Computed values

Within r²SCAN, Ba4La2Ti3Nb2O18 in R-3m is found to have a field gradient Vzz (La) of -9.22 ×10²¹ V/m², a field gradient's asymmetry (La) of 0.00, a quadrupole coupling size (La) of 45.9 MHz, a highest NQR line (La) of 9.84 MHz, a field gradient Vzz (Nb) of 9.41 ×10²¹ V/m² and a field gradient's asymmetry (Nb) of 0.00. Within r2SCAN+rVV10, C₃H₆AgClN₄ in Pnma is found to have an energy above hull of 354 meV/atom, a cohesive energy of 4.06 eV/atom and a density of 2.50 g/cm³.